Q: What does PET-MAD-S 1.6 (machine-learned potential) give for GeN<sub>8</sub>Sn<sub>3</sub>Zn<sub>4</sub> (P1)?
A: The unit-cell volume (16 atoms) is 206.8 Å³ and the volume per atom is 12.92 Å³.

Task: estimate the non-SCC DFTB (tight binding) result for orthorhombic tridymite (silicon dioxide) (C222<sub>1</sub>).
Answer: unit-cell volume (24 atoms) 333.7 Å³

Q: What does MACE-MPA-0+D3(BJ) (machine-learned potential) give for CsRbKNaS2 (Pmm2)?
A: The unit-cell volume is 186.7 Å³ and the number of formula units Z is 1.

Task: estimate the r²SCAN result for L21 MnPd<sub>2</sub>Sn.
Answer: unit-cell volume (16 atoms) 260.8 Å³ and volume per atom 16.30 Å³

Q: What does MEAM (force field) give for AlPt<sub>5</sub> (P-62m)?
A: The unit-cell volume (6 atoms) is 88.24 Å³.

Q: What does r²SCAN give for LaYSi2 (Cmcm)?
A: The unit-cell volume is 383.2 Å³ and the number of formula units Z is 4.

Task: estimate the rVV10 result for C<sub>12</sub>H<sub>4</sub>At<sub>4</sub>Se<sub>2</sub>S<sub>4</sub> (P-1) (remark: doubtful: the cell isn't fully relaxed).
Answer: unit-cell volume (26 atoms) 481.9 Å³

Task: estimate the PET-OMat-S (machine-learned potential) result for AlKSTe (I2<sub>1</sub>2<sub>1</sub>2<sub>1</sub>).
Answer: unit-cell volume (Z = 4) 510.2 Å³ and volume per atom 31.89 Å³